Q: What does r²SCAN give for orthorhombic Ca₅MgZn₆ (space group Immm, orthorhombic)?
A: The width of hyperbolic range is 0.00 eV and the mean interband ε2 from 800 to 2500 nm is 24.